DFT results

Compound	Symmetry	Case	Theory	Remark	Result	experiment
C12H6O2Br4	C2, No. 5	-	r2SCAN+rVV10	-	hull distance 241 meV/atom; cohesive energy (E_coh) 5.03 eV/atom; ρ_calc 2.59 g/cm3	-
Y3C	Immm, No. 71	-	rev-vdW-DF2	-	ρ_calc 4.63 g/cm3; ΔE vs. competing phases 57 meV/atom; DOS at the Fermi level 1.39 per eV per atom	-
Hf3Co7Ni2	C2/m, No. 12	-	r²SCAN	-	N(E) within ~0.4 eV of EF 0.806 states/eV per atom; spin polarization P close to the Fermi level -41.10 %; largest atomic spin magnetic moment 1.537 μB	-
Li2Mg3Ir2Al	P-4m2, No. 115	-	r²SCAN	-	width of the hyperbolic region 0.00 eV; average interband ε₂ between 800 and 2500 nm 33	-
Ca3Nb2O8	R-3m, No. 166	-	HSE	-	volume 14.5 A^3/atom	-
Co3Cr3Sb2O16	P1	-	HSE	-	magnitude of the largest Cr magnetic moment within atomic spheres 1.73 μB; magnitude of the largest Co magnetic moment within atomic spheres 1.01 μB	-
InGeTaS5	P-1, No. 2	-	HSE	-	theoretical minimum direct band gap 0.98 eV; theoretical Eg (with SOC) 0.78 eV; theoretical lowest direct bandgap including spin-orbit interaction 0.99 eV	-
AgCuF6	R-3, No. 148	-	r²SCAN	-	effective density of states in the valence band at room temperature 1.8e+20 cm⁻³; energy separation to the next valence band of the same spin 0.07 eV; energy distance to the opposite-spin VBM 0.48 eV	-
TeSO5	P-1	(010) surface, ending in half a plane of O over half a plane of O, half a plane of O and O	r2SCAN+rVV10	-	E_surf 0.49 J m⁻²	-
Na6WP4	P63mc	-	r²SCAN	-	stiffness matrix element C11 56.2 GPa; stiffness matrix element C12 23.3 GPa; stiffness matrix element C13 19.9 GPa; stiffness matrix element C33 50.1 GPa; stiffness matrix element C44 17.2 GPa	-
TiOsO3	R-3, No. 148	point defect N_O	the study of a defect (r2SCAN+rVV10, against HSE06's band edges)	-	defect formation enthalpy at mid-gap EF under the growth conditions most favourable to the defect 1.82 eV	-
CuGaS1.25Te0.75	I-42d, No. 122	random mixed crystal	HSE	-	theoretical Eg (with SOC) 1.44 eV	-
Fm-3m Ca(111) on P-3m1 MgBr2(0001)	-	-	r2SCAN+rVV10	this method failed a lab check: work of separation	work of separation W_sep 0.127 J m⁻²	-
Ga2GeSe	I-42d, No. 122	-	r²SCAN	-	frequency of the highest phonon mode 302 cm^-1; highest longitudinal-optic mode frequency at the Brillouin zone centre 302 cm^-1; phonon band center 163 cm^-1; Debye temperature from the first moment of the phonon density of states 313 K; widest phononic band gap 0 cm^-1; energy of zero-point lattice vibrations 30.4 meV/atom	-
β-Ga2O3	-	Be_Ga–Mg_Ga complex	PBE0	the host may rearrange around Be_Ga–Mg_Ga(+1)	(+1/0) donor level above the valence band 0.97 eV	-
Li2CoCl4	P2/m, No. 10	-	HSE	-	ε_inf 3.01; n 1.73; linear birefringence 0.081; normal-incidence reflectance below the band gap 0.072; optical polarizability 12.8 Å³ per formula unit	-
HgCl	I4/mmm, No. 139	-	rVV10	-	cell parameter a 4.462 Å; unit cell dimension c 11.172 Å	a = 4.485, c = 10.955 Å (303 K, X-ray powder diffraction)
Sr3CaPu2N6	C2/m, No. 12	-	r²SCAN	-	hole effective mass at 2° from the c* axis 0.63 m₀; b-axis hole mass mh,b 1.2 m₀; hole band mass in a direction inclined at 2° to [100] 2.6 m₀	-
Ta4Ru5Zn	P4/mmm, No. 123	-	r²SCAN	-	C_abs/V of a small sphere in water (400–700 nm) 7.5 μm²/μm³; C_abs/V of a small sphere in water (700–1350 nm) 5.0 μm²/μm³	-
RhTi3Te6	R-3, No. 148	-	r²SCAN	-	elastic shear modulus 38.9 GPa; Young modulus 95.4 GPa; negative ratio of transverse to axial strain 0.23; ρ_calc 6.87 g/cm3; B 57.8 GPa; elastic anisotropy index Aᵁ 0.25	-
Ba2SrIn2Bi4	C2/m, No. 12	-	r2SCAN+rVV10	-	elastic shear modulus 15.1 GPa; Young modulus 38.7 GPa; negative ratio of transverse to axial strain 0.28; ρ_calc 7.33 g/cm3; B 28.0 GPa; elastic anisotropy index Aᵁ 1.5	-
C5H6Cl2HgI2N2	P-1, No. 2	-	r2SCAN + spin-orbit coupling	-	SOC-induced valence-band spin splitting 0.00 meV; spin-splitting coefficient αVB 0.00 eV Å; spin splitting of the conduction band 0.00 meV; SOC-induced spin-splitting parameter α (conduction band) 0.00 eV Å	-
LaNiF5	C2/c, No. 15	-	r2SCAN+U	-	stiffness matrix element C44 28.4 GPa; stiffness matrix element C55 54.9 GPa; stiffness matrix element C66 13.2 GPa; stiffness matrix element C15 55.2 GPa; stiffness matrix element C25 -22.4 GPa; stiffness matrix element C35 -19.5 GPa	-
Sc2GeTe	R-3m, No. 166	neutral point defect Sc_Ge, 28-atom supercell	r2SCAN+rVV10	-	N(E) within ~0.4 eV of EF 0.484 states/eV per atom	-